Simulation summary

cubic CaC2 [No. 205] by DFT (r2SCAN) -> net magnetic moment per f.u. 0.00 μ_B
orthorhombic TiCoNi2 [No. 40] by DFT (r2SCAN) -> net magnetic moment 1.0 μB per formula unit
Cs2GeTe2S [C2/m] by r2SCAN+rVV10 -> magnetic moment 0.00 μB/formula unit
trigonal LiV3S4 [No. 164] by DFT (r2SCAN) -> net magnetic moment 0.00 μB/formula unit
rhombohedral CoCu [No. 166] by revPBE (remark: other calculations of this phase find no net moment) -> total magnetic moment 1.67 μB/formula unit
tetragonal CsNbTeO6 [No. 91] by hybrid DFT (HSE06) -> total spin moment 0.00 μB per formula unit
cubic Zr2TcCu [No. 225] by DFT (r2SCAN) -> total magnetic moment 0.00 μB per formula unit
Mg2Fe3Al [R-3m] by hybrid DFT (HSE06) (remark: other calculations of this phase find no net moment) -> total magnetic moment 7.70 μB/formula unit
cubic CuMnCr4S8 [No. 216] by DFT (r2SCAN) -> magnetic moment per formula unit 16.00 μB
VNiIrPt [Pmmm] by WC -> magnetic moment 0.34 μB per formula unit
orthorhombic CuZnGaS3 [No. 21] by DFT (r2SCAN) -> magnetic moment per formula unit 0.00 μB
tetragonal WFe2Al [No. 139] by LDA (VWN) -> total magnetic moment 0.00 μB/formula unit
rhombohedral La6SbBr8 [No. 148] by r2SCAN+rVV10 -> net magnetic moment 0.00 μB per formula unit
olivine-type Mg2GeSe4 by r2SCAN+rVV10 -> total spin moment per formula unit 0.00 μB
Ta2PdSe6 [C2/m] by r2SCAN+rVV10 -> net moment per formula unit 0.00 μB
tetragonal CrAu2 [No. 139] by hybrid DFT (HSE06) -> magnetic moment 0.00 μB/formula unit
rhombohedral MnBi2Te4 [No. 166] by AM05 (remark: not the ground state) -> total spin moment 5.00 μB/formula unit
NbIn31Sn15SbTe16 [P1] by r2SCAN+rVV10 (remark: the magnetic order is undecided) -> magnetic moment 0.00 μB/formula unit
monoclinic NaMnF4 [No. 14] by hybrid DFT (HSE06) -> total magnetic moment per formula unit 4.00 μB
Cu2TiO3 [Cmc21] by DFT (r2SCAN) -> magnetic moment 0.00 μB per formula unit
Bi4Ta18O13 [P4/mmm] by DFT (r2SCAN) (remark: the magnetic order is undecided) -> magnetic moment 0.58 μB/formula unit
orthorhombic Mg3FeSi2O8 [No. 26] by r2SCAN+U -> magnetic moment 0.00 μB per formula unit
TmMn4Ge2 [Cmmm] by DFT (r2SCAN) (remark: 4f moments left out) -> total spin moment 0.00 μB per formula unit
cubic Ca2MgAl [No. 225] by r2SCAN+rVV10 -> magnetic moment per formula unit 0.00 μB